1. KSbP2S6 (space group P2_1, no. 4): r2SCAN electronic dielectric permittivity ε_el (r2SCAN meta-GGA) 5.79
2. RbTlO(CO3) (space group Pm, no. 6): r2SCAN electronic dielectric permittivity ε_el (r2SCAN meta-GGA) 3.96
3. zabuyelite (lithium carbonate) (space group C2/c, no. 15): r2SCAN electronic dielectric permittivity ε_el (r2SCAN meta-GGA) 2.35
4. Cs2ThO3 (cesium thorate) (space group C2/m, no. 12): r2SCAN electronic dielectric permittivity ε_el (r2SCAN meta-GGA) 3.55
5. Na2Be2O3 (space group I213): r2SCAN electronic dielectric permittivity ε_el (r2SCAN meta-GGA) 2.40
6. GaH2Br5 (space group P1, no. 1): r2SCAN electronic dielectric permittivity ε_el (r2SCAN meta-GGA) 3.14
7. LuSc(BO3)2 (space group P2_1/c, no. 14): r2SCAN electronic dielectric permittivity ε_el (r2SCAN meta-GGA) 3.45
8. K3Ag2Cl5 (space group Imm2, no. 44): r2SCAN electronic dielectric permittivity ε_el (r2SCAN meta-GGA) 2.89